Computed values

Ba3SrMo2O9 [P-3m1] / r2SCAN+U / Vzz at the Sr nucleus -6.60 ×10²¹ V/m² / quadrupole asymmetry parameter for strontium 0.00 / magnitude of CQ(Sr) 48.6 MHz / highest Sr NQR frequency 8.11 MHz / Vzz at the Mo nucleus -14.3 ×10²¹ V/m² / quadrupole asymmetry parameter for molybdenum 0.00
KRaPS4 [Pnma] / r2SCAN+rVV10 / Vzz at the P nucleus 0.75 ×10²¹ V/m² / quadrupole asymmetry parameter for phosphorus 0.28
FePaGe2O8 [I-4m2] / r2SCAN+U / Vzz at the Fe nucleus 4.84 ×10²¹ V/m² / quadrupole asymmetry parameter for iron 0.00
BaCaPd10 [Pmmm] / r2SCAN / Vzz at the Ba nucleus 5.79 ×10²¹ V/m² / quadrupole asymmetry parameter for barium 0.12 / magnitude of CQ(Ba) 33.1 MHz / highest Ba NQR frequency 16.6 MHz / Vzz at the Ca nucleus 2.70 ×10²¹ V/m² / quadrupole asymmetry parameter for calcium 0.08
Hg7CdH12 [P-1] / r2SCAN / Vzz at the Cd nucleus -3.69 ×10²¹ V/m² / quadrupole asymmetry parameter for cadmium 0.96
Ba2ZnUTe5 [Cmc21] / r2SCAN+rVV10 / Vzz at the Zn nucleus 3.91 ×10²¹ V/m² / quadrupole asymmetry parameter for zinc 0.85 / magnitude of CQ(Zn) 11.5 MHz / highest Zn NQR frequency 3.13 MHz
Sr2GeS4 [Pnma] / r2SCAN+rVV10 / Vzz at the Ge nucleus -1.49 ×10²¹ V/m² / quadrupole asymmetry parameter for germanium 0.55 / magnitude of CQ(Ge) 7.08 MHz / highest Ge NQR frequency 1.15 MHz
TlAuBr6 [P-1] / r2SCAN+rVV10 / Vzz at the Tl nucleus -59.2 ×10²¹ V/m²